DFT (r2SCAN) predicts that SrZnOS (strontium zinc oxysulfide) (space group P2_12_12_1, orthorhombic) has a m_h* along a of 1.5 m_e, a hole eff. mass (c direction) of 1.7 m_e and a hole effective mass along the b axis of 2.3 m_e. r2SCAN+U gives VO2 (vanadium dioxide) (space group Cc, monoclinic) a hole effective mass along the b axis of 3.0 m_e, a m* of holes at 17° from the a-axis of 4.5 m_e and a hole effective mass at 17 degrees from the direction perpendicular to the ab plane of 17 m_e. r2SCAN+U gives TiSc2FeO6 (space group P1, triclinic) a hole effective mass along [011] of 6.5 m_e. r2SCAN+rVV10 gives ScTlK2Br6 (space group R3, rhombohedral) a m_h* (ab plane) of 1.9 m_e and a hole eff. mass (c direction) of 4.9 m_e. r2SCAN+rVV10 gives ZrBrCl2 (space group Amm2, orthorhombic) a m_h* along a of 0.081 m_e. DFT (r2SCAN) gives PuU3Cs2O12 (space group R-3m, rhombohedral) a hole eff. mass (c direction) of 39 m_e. r2SCAN+rVV10 gives HfLi2Cs2Te4 (space group C222, orthorhombic) a hole effective mass along the b axis of 0.62 m_e, a hole eff. mass (c direction) of 0.77 m_e and a m_h* along a of 1.0 m_e. r2SCAN+rVV10 predicts that ZrAg2Cs2Te4 (space group C222, orthorhombic) has a hole effective mass along the b axis of 0.51 m_e, a hole eff. mass (c direction) of 1.0 m_e and a m_h* along a of 1.4 m_e. DFT (r2SCAN) predicts that Np2Na3KS6 (space group C2/m, monoclinic) has a hole effective mass along the b axis of 3.0 m_e, a hole effective mass m_h* at 3° from [001] of 4.2 m_e and a hole mass 3° off the bc-plane normal of 9.1 m_e. DFT (r2SCAN) gives WMgCa2N4 (space group Pmn2_1, orthorhombic) a hole effective mass along the b axis of 1.6 m_e, a hole eff. mass (c direction) of 2.4 m_e and a m_h* along a of 9.7 m_e. r2SCAN+rVV10 predicts that Tl2TiBr5Cl (space group I4mm) has a m_h* (ab plane) of 1.4 m_e and a hole eff. mass (c direction) of 0.93 m_e. r2SCAN+rVV10 gives PbTe2 (space group Pnnm) a hole effective mass along the b axis of 0.22 m_e, a hole eff. mass (c direction) of 1.1 m_e and a m_h* along a of 1.2 m_e.